{"compound": "cubic Pb7SnTe8", "space_group": "Fm-3m", "system": "electron transport", "method": "HSE06+SOC", "thermopower at 900 K for a doping level of 1e+18 cm⁻³ [μV/K]": -54, "thermopower at 900 K for a doping level of 1e+19 cm⁻³ [μV/K]": -116, "thermopower at 900 K for a doping level of 1e+20 cm⁻³ [μV/K]": -127}
{"compound": "monoclinic CsSb2F7", "space_group": "C2/c", "system": "free holes", "method": "r2SCAN+SOC", "thermopower at 900 K for a doping level of 1e+18 cm⁻³ [μV/K]": 732, "thermopower at 900 K for a doping level of 1e+19 cm⁻³ [μV/K]": 534, "thermopower at 900 K for a doping level of 1e+20 cm⁻³ [μV/K]": 335, "thermopower at 900 K for a doping level of 1e+21 cm⁻³ [μV/K]": 139}
{"compound": "orthorhombic AuAlTe2", "space_group": "Ibam", "system": "free holes", "method": "HSE06+SOC", "thermopower at 900 K for a doping level of 1e+18 cm⁻³ [μV/K]": 546, "thermopower at 900 K for a doping level of 1e+19 cm⁻³ [μV/K]": 350, "thermopower at 900 K for a doping level of 1e+20 cm⁻³ [μV/K]": 174, "thermopower at 900 K for a doping level of 1e+21 cm⁻³ [μV/K]": 72}
{"compound": "B1 NaCl", "system": "electron transport", "method": "HSE06+SOC", "thermopower at 900 K for a doping level of 1e+18 cm⁻³ [μV/K]": -518, "thermopower at 900 K for a doping level of 1e+19 cm⁻³ [μV/K]": -322, "thermopower at 900 K for a doping level of 1e+20 cm⁻³ [μV/K]": -143}
{"compound": "tetragonal Mg2CoH5", "system": "free holes", "method": "r2SCAN+SOC", "remark": "The undoped crystal's own electrons and holes change the coefficient by 10 μV/K or more up to 10¹⁹ per cm³ at 600 K and up to 10²⁰ at 900 K, and the second set's often at heavier doping and lower temperature too. Those values, of which some even have their sign reversed, hang on the gap, and on giving electrons and holes the same relaxation time. r2SCAN usually makes a gap too narrow. HSE06 gives these bands a gap of 1.32 eV", "thermopower at 900 K for a doping level of 1e+18 cm⁻³ [μV/K]": -160, "thermopower at 900 K for a doping level of 1e+19 cm⁻³ [μV/K]": -104, "thermopower at 900 K for a doping level of 1e+20 cm⁻³ [μV/K]": 238, "thermopower at 900 K for a doping level of 1e+21 cm⁻³ [μV/K]": 145}
{"compound": "triclinic AgP15", "space_group": "P-1", "system": "free holes", "method": "HSE06+SOC", "thermopower at 900 K for a doping level of 1e+18 cm⁻³ [μV/K]": 685, "thermopower at 900 K for a doping level of 1e+19 cm⁻³ [μV/K]": 487, "thermopower at 900 K for a doping level of 1e+20 cm⁻³ [μV/K]": 289, "thermopower at 900 K for a doping level of 1e+21 cm⁻³ [μV/K]": 90}
{"compound": "orthorhombic Pt2Ge3", "space_group": "Pnma", "system": "electron transport", "method": "r2SCAN+SOC", "remark": "The undoped crystal's own electrons and holes change the coefficient by 10 μV/K or more up to 10²¹ per cm³ at 300 K, up to 10²¹ at 600 K and up to 10²¹ at 900 K, and the second set's often at heavier doping and lower temperature too. Those values hang on the overlap, and on giving electrons and holes the same relaxation time", "thermopower at 900 K for a doping level of 1e+18 cm⁻³ [μV/K]": -5, "thermopower at 900 K for a doping level of 1e+19 cm⁻³ [μV/K]": -5, "thermopower at 900 K for a doping level of 1e+20 cm⁻³ [μV/K]": -5, "thermopower at 900 K for a doping level of 1e+21 cm⁻³ [μV/K]": -4}
{"compound": "triclinic C6H16N2O10Te2V2", "space_group": "P-1", "system": "electron transport", "method": "HSE06+SOC", "thermopower at 900 K for a doping level of 1e+18 cm⁻³ [μV/K]": -746, "thermopower at 900 K for a doping level of 1e+19 cm⁻³ [μV/K]": -548, "thermopower at 900 K for a doping level of 1e+20 cm⁻³ [μV/K]": -349, "thermopower at 900 K for a doping level of 1e+21 cm⁻³ [μV/K]": -144}